{"formula": "hexagonal BaTaSe3", "sg": "P63/mmc, No. 194", "xc": "r²SCAN+rVV10", "unit cell volume (10 atoms) [Å³]": 261.0}
{"formula": "tetragonal USbTe", "sg": "P4/nmm, No. 129", "xc": "PBE", "unit cell volume [Å³]": 170.5, "number of atoms in the cell": 6}
{"formula": "lautite (CuAsS)", "xc": "PBEsol", "unit cell volume (12 atoms) [Å³]": 226.3}
{"formula": "lanarkite-type dilead molybdate", "xc": "HSE06", "unit cell volume [Å³]": 578.9, "number of formula units Z": 4}
{"formula": "HfCu", "sg": "P4/nmm", "xc": "PBEsol", "unit cell volume [Å³]": 65.32, "number of formula units Z": 2}
{"formula": "tetragonal Fe3CoIn4", "sg": "P4/mmm, No. 123", "xc": "PBEsol", "remark": "doubtful", "unit cell volume [Å³]": 121.5, "number of formula units Z": 1}
{"formula": "BiSbSeTe2", "sg": "C2/m", "xc": "PBE+D3(BJ)", "unit cell volume (20 atoms) [Å³]": 615.1}
{"formula": "BaBeGeO4", "sg": "Cm", "xc": "HSE06", "unit cell volume (Z = 2) [Å³]": 202.2}